Rb2Ir3NbO12 (C2) was studied in r2SCAN, where its volume of the conventional unit cell equals 531.4 Å³ and its number of formula units Z equals 2. BeZnTeSe (P1) was studied in HSE06, where its volume of the conventional unit cell equals 273.3 Å³ and its number of atoms in the cell equals 12. Within PBE, ordered In0.5Al0.5N (P3m1) is found to have a volume of the conventional unit cell (4 atoms) of 52.91 Å³. Ba2TiTaO6 (Fm-3m) was studied in SevenNet-0 (machine-learned potential), where its volume of the conventional unit cell (40 atoms) equals 548.7 Å³. Within optB88-vdW, MgCdZn2S4 (Cm) is found to have a volume of the conventional unit cell of 361.8 Å³ and a number of formula units Z of 2. CsLuSnS4 (P2_1) was studied in r²SCAN+rVV10, where its volume of the conventional unit cell equals 395.8 Å³, its number of atoms in the cell equals 14 and its volume per atom equals 28.27 Å³. Ti4CuNi (P4/mmm) was studied in PBEsol, where its volume of the conventional unit cell (Z = 1) equals 86.93 Å³. Ni4Ir (I4/m) was studied in r2SCAN, where its volume of the conventional unit cell equals 114.1 Å³ and its number of formula units Z equals 2. LaIn (Cmcm) was studied in SG4, where its volume of the conventional unit cell (Z = 4) equals 253.6 Å³. Sr2RuGaN (P4/mmm) was studied in PBEsol, where its volume of the conventional unit cell equals 106.2 Å³ and its number of formula units Z equals 1. GaSbO4 (P21212) was studied in r²SCAN+rVV10, where its volume of the conventional unit cell (12 atoms) equals 126.2 Å³ and its volume per atom equals 10.52 Å³. K6Ir2O9 (Cmcm) was studied in r2SCAN, where its volume of the conventional unit cell equals 1201 Å³ and its number of formula units Z equals 4. Within PBEsol, Fr2Bi3 (Fmmm) is found to have a volume of the conventional unit cell (Z = 8) of 1816 Å³. EuSF (P4/nmm) was studied in r2SCAN, where its volume of the conventional unit cell (Z = 2) equals 106.1 Å³ and its volume per atom equals 17.68 Å³. Within PBEsol, Ag4CuIn (P3m1) is found to have a volume of the conventional unit cell (6 atoms) of 100.8 Å³ and a volume per atom of 16.80 Å³. TbDy2YN4 (P2/m) was studied in r2SCAN, where its volume of the conventional unit cell equals 117.6 Å³ and its number of formula units Z equals 1. YRuSi (Pnma) was studied in r2SCAN, where its volume of the conventional unit cell (Z = 4) equals 214.2 Å³ and its volume per atom equals 17.85 Å³. Within PBE, Hf2MoMnAl2 (Amm2) is found to have a volume of the conventional unit cell of 402.5 Å³ and a number of atoms in the cell of 24. Within PET-OMAD-S (machine-learned potential), BC8 Ge is found to have a volume of the conventional unit cell of 333.7 Å³, a number of atoms in the cell of 16 and a volume per atom of 20.86 Å³. Sn2GeC (P-4m2) was studied in PBE, where its volume of the conventional unit cell (4 atoms) equals 90.06 Å³. Within r2SCAN, Ga5BP4Sb2 (Pmm2) is found to have a volume of the conventional unit cell of 253.7 Å³ and a number of formula units Z of 1. Ni2RhTe6 (P-31m) was studied in r²SCAN+rVV10, where its volume of the conventional unit cell (9 atoms) equals 209.0 Å³. Within LDA, GeSb4STe6 (P-3m1) is found to have a volume of the conventional unit cell of 345.0 Å³, a number of formula units Z of 1 and a volume per atom of 28.75 Å³. Within PBEsol, In2Al3P3S3 (Pmm2) is found to have a volume of the conventional unit cell (Z = 1) of 252.2 Å³. ordered Ba0.5Ca0.5MoO4 (I-4m2) was studied in r2SCAN, where its volume of the conventional unit cell equals 410.9 Å³ and its number of atoms in the cell equals 24. TiTaN (Cmmm) was studied in PET-OMat-S (machine-learned potential), where its volume of the conventional unit cell equals 156.0 Å³ and its number of formula units Z equals 4. Within HISS+SOC, PbSeS (P4/mbm) is found to have a volume of the conventional unit cell of 301.1 Å³, a number of formula units Z of 4 and a volume per atom of 25.09 Å³. GaAl2P2Sb (Imm2) was studied in PET-OMat-S (machine-learned potential), where its volume of the conventional unit cell equals 283.8 Å³, its number of formula units Z equals 2 and its volume per atom equals 23.65 Å³. HfTi2N3 (P-3m1) was studied in SevenNet-l3i5 (machine-learned potential), where its volume of the conventional unit cell equals 62.07 Å³ and its number of formula units Z equals 1. Within MACE-MPA-0 (machine-learned potential), Ti4AuGaC2 (P-6m2) is found to have a volume of the conventional unit cell (8 atoms) of 111.4 Å³ and a volume per atom of 13.92 Å³. Within r2SCAN, Sc6SiAs2S3 (C2/m) is found to have a volume of the conventional unit cell of 460.6 Å³ and a number of formula units Z of 2. Hf(HPO3)2 (P-3) was studied in r²SCAN+rVV10, where its volume of the conventional unit cell equals 134.2 Å³, its number of formula units Z equals 1 and its volume per atom equals 12.20 Å³.